SnLi (I4_1/a, tetragonal)
functional: r²SCAN
volume of the conventional unit cell (Z = 16): 737.3 Å³

HgS (P6_3/mmc, hexagonal)
functional: GGA-PBEsol
volume of the conventional unit cell (4 atoms): 83.81 Å³
volume per atom: 20.95 Å³

NiSi (Fm-3m)
functional: GGA-PBEsol
unit cell volume: 102.8 Å³
number of formula units Z: 4
volume per atom: 12.84 Å³

alpha-AlLiO2 (R-3m, rhombohedral)
functional: PET-OMat-S (machine-learned potential)
conventional cell volume (hexagonal axes): 99.08 Å³
number of atoms in the cell: 12

Mg2TaO4 (Imm2)
functional: r²SCAN
conventional cell volume (Z = 4): 315.8 Å³
volume per atom: 11.28 Å³

double perovskite LuBa2SbO6
functional: r²SCAN
unit cell volume: 585.2 Å³
number of formula units Z: 4
volume per atom: 14.63 Å³

W10O29 (P2/m)
functional: GGA-PBEsol
unit-cell volume: 1077 Å³
number of formula units Z: 2

Li2H6PtO6 (P-3, trigonal)
functional: r2SCAN+D3(BJ)
conventional cell volume (15 atoms): 107.1 Å³
volume per atom: 7.137 Å³